{"compound": "cadmium germanium diarsenide (CdGeAs2)", "space_group": "Pna2_1", "method": "r2SCAN meta-GGA", "net magnetic moment [μB/formula unit]": 0.00}
{"compound": "Y4Rh2Co2BC", "space_group": "I4/mmm", "method": "DFT (PBEsol)", "remark": "another spin order may be lower", "total spin moment [μB/formula unit]": 0.86}
{"compound": "K2SeO4", "space_group": "Pnma", "method": "r2SCAN meta-GGA", "magnetic moment [μB per formula unit]": 0.00}
{"compound": "CrFeZnTl", "space_group": "P4mm", "method": "SCAN", "remark": "not the ground state", "total spin moment [μB per formula unit]": 6.34}
{"compound": "CsAlSi3P4", "space_group": "P21/m", "method": "vdW-DF-cx", "magnetic moment [μB/formula unit]": 0.00}
{"compound": "rubidium silver manganese fluoride Rb2AgMnF6", "space_group": "Fm-3m", "method": "DFT (PBEsol)", "remark": "another spin order may be lower", "magnetic moment [μB per formula unit]": 4.0}
{"compound": "ThCr2Si2-type BaRh2As2", "method": "r2SCAN meta-GGA", "total magnetic moment per formula unit [μB]": 0.00}
{"compound": "thallium aluminum plutonium oxide Tl2AlPu3O12", "space_group": "C2/m", "method": "r²SCAN+U", "total spin moment per formula unit [μB]": 0.00}
{"compound": "Y2Hf2HO", "space_group": "P-4m2", "method": "DFT (PBE)", "magnetic moment per formula unit [μB]": 0.00}
{"compound": "calcium metavanadate (CaV2O6)", "space_group": "C2/m", "method": "r²SCAN+U", "net magnetic moment [μB/formula unit]": 0.00}
{"compound": "Ti2O", "space_group": "Fd-3m", "method": "r2SCAN meta-GGA", "remark": "the magnetic order is undecided", "total magnetic moment per formula unit [μB]": 0.00}
{"compound": "zinc beryllium iodide Zn2BeI6", "space_group": "C222", "method": "r²SCAN+rVV10", "magnetic moment per formula unit [μB]": 0.00}
{"compound": "Co3AgN", "space_group": "Pm-3m", "method": "r2SCAN meta-GGA", "net moment [μB/formula unit]": 5.06}
{"compound": "cobalt disilicide (CoSi2)", "space_group": "P6/mmm", "method": "DFT (PBEsol)", "net magnetic moment per formula unit [μB]": 0.42}
{"compound": "calcium copper magnesium fluoride CaCuMgF6", "space_group": "P-31c", "method": "r2SCAN meta-GGA", "total spin moment [μB/formula unit]": 1.00}
{"compound": "lithium niobium manganese hydride Li6Nb4Mn5H30", "space_group": "Imm2", "method": "r2SCAN meta-GGA", "remark": "the magnetic order is undecided", "net moment [μB/formula unit]": 1.00}
{"compound": "K2Ba5S2", "space_group": "P-3m1", "method": "r²SCAN+rVV10", "net magnetic moment [μB per formula unit]": 1.23}
{"compound": "FeCo3Ni intermetallic", "space_group": "Pmm2", "method": "HISS", "remark": "not the ground state; doubtful: the cells may be in different spin or electronic states, so their differences needn't come from the stated change", "magnetic moment per formula unit [μB]": 3.19}
{"compound": "Mo8B4H", "space_group": "P-42m", "method": "r2SCAN meta-GGA", "net moment [μB per formula unit]": 0.00}
{"compound": "Cs8Zr3Ti11GeTaAsO35", "space_group": "P1", "method": "r2SCAN meta-GGA", "total magnetic moment [μB/formula unit]": 0.00}
{"compound": "calcium iron fluoride CaFeF5", "space_group": "Immm", "method": "DFT (PBEsol)", "remark": "doubtful: it relaxed to a cell whose proportions differ from the given one's by over 8%", "magnetic moment [μB/formula unit]": 0.00}
{"compound": "Mn3FeIr6 intermetallic", "space_group": "P4/mmm", "method": "r2SCAN meta-GGA", "total spin moment per formula unit [μB]": 0.00}
{"compound": "CsCuO2", "space_group": "Cmcm", "method": "r2SCAN meta-GGA", "net magnetic moment [μB/formula unit]": 0.00}
{"compound": "Sr2Th4H13", "space_group": "P3m1", "method": "r2SCAN meta-GGA", "total magnetic moment [μB/formula unit]": 0.00}
{"compound": "B19 TiPd", "method": "HSE06 hybrid DFT", "total magnetic moment per formula unit [μB]": 1.29}
{"compound": "orthorhombic sodium manganese(III) oxide", "method": "r²SCAN+U", "magnetic moment [μB/formula unit]": 0.00}
{"compound": "cesium lanthanum oxide CsLaO2", "space_group": "P6_3/mmc", "method": "HSE06 hybrid DFT", "net moment [μB per formula unit]": 0.00}
{"compound": "Co3Ga intermetallic", "space_group": "Fm-3m", "method": "LDA (VWN)", "total spin moment [μB per formula unit]": 3.86}
{"compound": "Mn3CuZn4", "space_group": "Im-3m", "method": "revPBE", "net magnetic moment [μB/formula unit]": 0.00}
{"compound": "CaPu(PO4)2", "space_group": "C2/m", "method": "r²SCAN+U", "net moment per formula unit [μB]": 4.00}
{"compound": "potassium indium sulfide KIn3S4", "space_group": "I422", "method": "r2SCAN meta-GGA", "magnetic moment [μB per formula unit]": 0.00}
{"compound": "CsYZnF6", "space_group": "Imma", "method": "DFT (PBE)", "magnetic moment per formula unit [μB]": 0.00}